Simulation summary

| Formula | Symmetry | Functional | Result |
|---|---|---|---|
| gallium aluminum chromium oxide Ga2AlCrO6 | R3 | r2SCAN+U | theoretical V(∂E_g^dir/∂V) -3.72 eV; logarithmic volume derivative of the magnetic moment 0.15; K 239 GPa |
| BaGaSbS4 | P21/m | r2SCAN+rVV10 | theoretical V(∂E_g^dir/∂V) 0.86 eV; K 15.4 GPa |
| barium tungsten sulfide BaWS4 | I41/a | r2SCAN+rVV10 | theoretical V(∂E_g^dir/∂V) 1.65 eV; K 36.0 GPa |
| inverse spinel nickel cobaltite | Imma | r2SCAN+U | theoretical V(∂E_g^dir/∂V) 1.17 eV; logarithmic volume derivative of the magnetic moment 1.39; K 206 GPa |
| silver bismuth vanadium oxide AgBi2VO6 | R3 | DFT (r2SCAN) | theoretical V(∂E_g^dir/∂V) 1.62 eV; K 46.0 GPa |
| La4V5Si4O22 | P-1 | r2SCAN+U | theoretical V(∂E_g^dir/∂V) -0.57 eV; logarithmic volume derivative of the magnetic moment 0.11; K 163 GPa |